r2SCAN+rVV10 predicts that a vertical Mo<sub>x</sub>W<sub>1−x</sub>Se<sub>2</sub> (x = 0.25)/MoSSe heterostructure of monolayers has a binding energy per unit area of 17.5 meV Å⁻², an interlayer spacing of 3.54 Å and an interface dipole of 0.00800 eV.

r2SCAN+rVV10 predicts that a vertical germanium diiodide/molybdenum disulfide heterostructure of monolayers has a binding energy per unit area of 13.3 meV Å⁻², an interlayer spacing of 3.58 Å and an interface dipole of -0.0929 eV.

r2SCAN+rVV10 gives a vertical mercuric iodide/copper tungsten sulfide heterostructure of monolayers a binding energy per unit area of 9.02 meV Å⁻², an interlayer spacing of 3.43 Å and an interface dipole of -0.0192 eV.

r2SCAN+rVV10 predicts that a vertical Mo<sub>x</sub>W<sub>1−x</sub>S<sub>2</sub> (x = 0.5)/molybdenum diselenide heterostructure of monolayers has a binding energy per unit area of 17.5 meV Å⁻², an interlayer spacing of 3.50 Å and an interface dipole of -0.0185 eV.

r2SCAN+rVV10 predicts that a vertical hafnium diselenide/lead iodide heterostructure of monolayers has a binding energy per unit area of 10.47 meV Å⁻², an interlayer spacing of 3.606 Å and an interface dipole of 0.067 eV.

r2SCAN+rVV10 gives Mg(OH)2 on PdSe2 a binding energy per unit area of 13.2 meV Å⁻², an interlayer spacing of 2.32 Å and an interface dipole of -0.247 eV.

r2SCAN+rVV10 gives a vertical hafnium trisulfide/WSeTe heterostructure of monolayers (remark: unreliable, as it has next to no gap) a binding energy per unit area of 17.7 meV Å⁻², an interlayer spacing of 3.66 Å and an interface dipole of 0.0512 eV.

r2SCAN+rVV10 gives a vertical bismuth oxychloride/mercuric iodide heterostructure of monolayers a binding energy per unit area of 8.72 meV Å⁻², an interlayer spacing of 3.49 Å and an interface dipole of -0.0196 eV.

r2SCAN+rVV10 gives a vertical tin selenide/tin diselenide heterostructure of monolayers (remark: unreliable, as it has next to no gap) a binding energy per unit area of 18.9 meV Å⁻², an interlayer spacing of 3.27 Å and an interface dipole of -0.511 eV.

r2SCAN+rVV10 gives a vertical platinum dioxide/tin diselenide heterostructure of monolayers a binding energy per unit area of 15.43 meV Å⁻², an interlayer spacing of 3.009 Å and an interface dipole of 0.192 eV.

r2SCAN+rVV10 gives a vertical magnesium hydroxide/BiClTe heterostructure of monolayers a binding energy per unit area of 11.8 meV Å⁻² and an interlayer spacing of 2.60 Å.

r2SCAN+rVV10 predicts that a vertical zirconium trisulfide/magnesium thioaluminate heterostructure of monolayers has a binding energy per unit area of 14.2 meV Å⁻², an interlayer spacing of 3.42 Å and an interface dipole of 0.0164 eV.

r2SCAN+rVV10 gives a vertical In2Se3-tet/hafnium nitride bromide heterostructure of monolayers a binding energy per unit area of 12.5 meV Å⁻², an interlayer spacing of 3.56 Å and an interface dipole of 0.0569 eV.

r2SCAN+rVV10 predicts that a vertical zirconium nitride chloride/BiClTe heterostructure of monolayers has a binding energy per unit area of 11.19 meV Å⁻², an interlayer spacing of 3.567 Å and an interface dipole of -0.065 eV.

r2SCAN+rVV10 gives a vertical MoSi<sub>2</sub>N<sub>4</sub>/gallium(II) sulfide heterostructure of monolayers a binding energy per unit area of 16.5 meV Å⁻², an interlayer spacing of 3.33 Å and an interface dipole of -0.0711 eV.